First-principles data

crystal, space group, functional, remark, result
amorphous Ge42Se29Te29, -, r2SCAN+rVV10, a learned potential made the glass, density 4.99 g/cm³
55In2O3–24.8WO3–20.2ZnO glass (mol%), -, r2SCAN+rVV10, a learned potential made the glass, density 6.847 g/cm³; Young's modulus 95.1 GPa; mean coordination of the cations 5.51; mean bond length 2.100 Å; formation energy -1.87 eV/atom
B0.38Y0.34Si0.28O0.786N0.569 glass, -, r2SCAN+rVV10, a learned potential made the glass, density 3.703 g/cm³; Young's modulus 109.271 GPa; mean coordination of the cations 4.478; mean bond length 1.957 Å; formation energy -2.372 eV/atom
InPdF5, P2_1, DFT (r2SCAN), -, density 5.33 g/cm³; energy above competing phases 34 meV/atom; cohesive energy 3.73 eV/atom
CoSrF6, C2/m, r2SCAN+U, -, density 4.45 g/cm³
CuLa2SiN4, P-1, DFT (r2SCAN), -, density 5.81 g/cm³; energy above competing phases 79 meV/atom; cohesive energy 5.62 eV/atom
amorphous Zn31Al30In26Ga13 oxide, -, r2SCAN+rVV10, a learned potential made the glass, density 5.18 g/cm³
AlSc3O6, Ia-3, DFT (r2SCAN), -, density 3.87 g/cm³; energy above competing phases 62 meV/atom; cohesive energy 6.93 eV/atom
In2Pt8P, P4/mmm, DFT (r2SCAN), -, density 17.28 g/cm³; energy above competing phases 0 meV/atom; cohesive energy 5.36 eV/atom; states at Fermi level 0.45 per eV per atom
rhombohedral WLaN3, -, DFT (r2SCAN), -, density 9.34 g/cm³; energy above competing phases -93 meV/atom; cohesive energy 6.47 eV/atom
Al4AgCu3Ta4, P2/m, DFT (r2SCAN), -, density 10.57 g/cm³; mean distance to the nearest neighbour 2.597 Å; lattice constant a 4.976 Å; lattice constant b 5.098 Å; lattice constant c 7.002 Å; β of the conventional cell 90.40 °
W17O47, P2/m, r2SCAN+U, -, density 7.42 g/cm³